Calculated properties

Formula & Space group & Functional & Result \\
\hline
Sr11Pb4Ti10O35 & No. 1 & r2SCAN & conventional cell volume 784.2 Å³; number of formula units Z 1 \\
BiScTe3 & P63mc & r²SCAN+rVV10 & conventional cell volume 325.8 Å³; number of atoms in the cell 10 \\
ErTi2Ga4 & No. 139 & PBEsol & conventional cell volume 239.3 Å³; number of atoms in the cell 14 \\
TiRuRhAl & No. 99 & LDA & conventional cell volume (4 atoms) 53.69 Å³ \\
TiAu4 & No. 87 & PBE & conventional cell volume 173.3 Å³; number of atoms in the cell 10 \\
NaPtTe2 & No. 166 & r2SCAN & conventional cell volume (hexagonal axes) 315.8 Å³; number of atoms in the cell 12 \\
NaCaBi2 & P4/mmm & r2SCAN & conventional cell volume (4 atoms) 116.4 Å³; volume per atom 29.11 Å³ \\
Cu2AlBSe4 & No. 82 & PET-OMAD-S+D3(BJ) (machine-learned potential) & conventional cell volume (Z = 2) 292.7 Å³ \\